First-principles data

band alignment in G0W0 (on r²SCAN's bands) run on NaGaSi2O6 in C2/c, (110) surface finished: surface ionisation energy by G0W0 at the most stable face = 9.93 eV, surface electron affinity by G0W0 at the most stable face = 1.94 eV
r²SCAN+rVV10 shifted to the HSE06 gap run on C8H16CuN8Ni in P-1 finished: refractive index at long wavelengths = 1.67, electronic permittivity = 2.79, refractive index at 589 nm = 1.70, birefringence at long wavelengths = 0.149, birefringence at 589 nm = 0.157, Abbe number = 40
r²SCAN+rVV10 run on LiTlCl4 in C2/m finished: elastic constant (C44) = 13.8 GPa, elastic constant (C55) = 12.0 GPa, elastic constant (C66) = 7.2 GPa, elastic constant (C15) = -2.6 GPa, elastic constant (C25) = -1.5 GPa, elastic constant (C35) = -8.8 GPa
DFT-r2SCAN run on GdCoSi(103) in P4/nmm, Gd0.5Si0.5 (out of GdCoSi) termination above 0.5 Co (out of GdCoSi), GdCo0.5Si (out of GdCoSi), Gd0.5CoSi0.5 (out of GdCoSi) and GdCoSi finished: moment within spheres of topmost atoms (Gd) = 7.04 μB